formula; symmetry; case; method; remark; result; observed
TaMo3; Immm; -; r2SCAN; metallic, and in good metals electrons carry most of the heat; "electronic part of the thermal conductivity at room temperature derived from the electrical resistivity via the W–F law 160 W/mK; K/G 2.23; longitudinal sound velocity 5.84 km s⁻¹; transverse speed of sound 3.09 km s⁻¹; average sound speed v_avg 3.46 km s⁻¹; Debye temperature 407 K; minimal lattice thermal conductivity (k_min) 1.0 W/mK"; -
OsFeMn₂(101) slab; P4/mmm, no. 123; -; r2SCAN; -; surface energy γ 2.45 J/m2; -
β′-molybdic anhydride; -; -; r2SCAN+U; -; "ρ_calc 4.47 g/cm³; energy above the lowest-energy combination of other phases -37 meV atom⁻¹"; MoO3 (molybdite, Pnma): density 4.72 g/cm³
CsPO₂S; P1̄, no. 2; -; r2SCAN+rVV10; -; "average on-site harmonic force constant for cesium 32 N/m; average on-site harmonic force constant for phosphorus 786 N/m; average on-site harmonic force constant for oxygen 345 N/m; average on-site harmonic force constant for sulfur 172 N/m"; -
ZrFeF₆; P1̄, no. 2; -; r2SCAN+U shifted to the HSE06 gap; -; "real part of the refractive index at 589 nm with the electric field 51° off the a axis 1.49; 589 nm refractive index along an indicatrix axis inclined at 22° to b 1.51; principal refractive index at 589 nm (axis inclined 44° to c) 1.51"; -
Pu₂YNa₃Te₆; C2/m, no. 12; -; r2SCAN+rVV10 shifted to the HSE06 gap; -; "refractive index at 589 nm normal to the ab plane 2.59; a-axis refractive index at 589 nm 2.92; n_b(589 nm) 3.06"; -
Ru₄Ti₃Ge; Pmmm, no. 47; neutral Ge vacancy (VGe), in the germanium-rich limit; r2SCAN; -; defect formation enthalpy ΔH_f 3.03 eV; -
YZrF7; P21; holes; r2SCAN + SOC; The holes are so heavy that they may hop rather than move in bands, which the calculation assumes; "900 K Seebeck coefficient when doped to 1e+18 carriers per cubic centimeter 844 μV/K; 900 K Seebeck coefficient when doped to 1e+19 carriers per cubic centimeter 646 μV/K; 900 K Seebeck coefficient when doped to 1e+20 carriers per cubic centimeter 448 μV/K; 900 K Seebeck coefficient when doped to 1e+21 carriers per cubic centimeter 251 μV/K"; -